1. γ-MgAgSb: r²SCAN shifted to the HSE06 gap direct absorption at 589 nm 37 per μm, efficiency of an ideal solar cell 0.5 μm thick by direct absorption 25.5 %
2. LiIn$_5$O$_8$ (lithium indium oxide) (F-43m): r²SCAN shifted to the HSE06 gap direct absorption at 589 nm 0.00 per μm, efficiency of an ideal solar cell 0.5 μm thick by direct absorption 8.0 %